Task: estimate the r²SCAN+rVV10 result for monoclinic BiK2SbS4 [P2/m].
Answer: effective electron mass in the b direction 0.20 m_e, electron effective mass me* along the a direction 0.20 m_e and effective mass of electrons along the ab-plane normal 2.6 m_e

Task: estimate the r²SCAN+U+rVV10 result for monoclinic InMnCdCl5 [C2/c].
Answer: effective mass mn* for electrons 6° away from the c axis 0.96 m_e, electron effective mass at 6° from the normal to the bc plane 3.4 m_e and effective electron mass in the b direction 13 m_e

Task: estimate the DFT (r2SCAN) result for Pb2HfO6 [P42/mnm].
Answer: in-plane electron effective mass m*ab 0.25 m_e and electron effective mass along c 0.24 m_e

Task: estimate the DFT (r2SCAN) result for triclinic Sn3In4O12 [P1].
Answer: effective electron mass at 6° to the [10−1] direction 0.21 m_e and effective electron mass m*e (⊥ to that direction) 0.20 m_e

Task: estimate the r²SCAN+U result for triclinic Ti2MgO4 [P1].
Answer: effective electron mass at 4° to the [1−10] direction 1.3 m_e and effective electron mass at 4° to the [110] direction 5.5 m_e

Task: estimate the DFT (r2SCAN) result for orthorhombic Mg4CN4 [Pnma].
Answer: effective electron mass in the b direction 0.38 m_e, electron effective mass me* along the a direction 0.46 m_e and electron effective mass along c 0.54 m_e

Q: What does r²SCAN+U+rVV10 give for trigonal CrPbCsCl6 [P312]?
A: The in-plane electron effective mass m*ab is 22 m_e and the electron effective mass along c is 20 m_e.

Task: estimate the r²SCAN+rVV10 result for LiSO3Br [C2/m].
Answer: effective mass of electrons along the ab-plane normal 0.58 m_e, effective electron mass in the b direction 2.7 m_e and electron effective mass me* along the a direction 3.1 m_e

Q: What does r²SCAN+rVV10 give for triclinic Ga2MgTeSe3 [P1]?
A: The effective electron mass at 11° to the [11−1] direction is 0.20 m_e, the effective electron mass at 12° to the [1−10] direction is 0.21 m_e and the me* (20° from c*) is 0.28 m_e.

Task: estimate the DFT (r2SCAN) result for SbP4O12 [P-1].
Answer: electron effective mass at 10° from the normal to the bc plane 1.4 m_e, effective mass mn* for electrons 19° away from the c axis 2.8 m_e and effective mass of electrons (24° from the normal to the a–c plane) 5.7 m_e

Task: estimate the r²SCAN+rVV10 result for monoclinic UBi2Cs3Te6 [C2/m].
Answer: effective electron mass at 2° to the a direction 0.38 m_e, effective electron mass in the b direction 0.43 m_e and me* (2° from c*) 9.7 m_e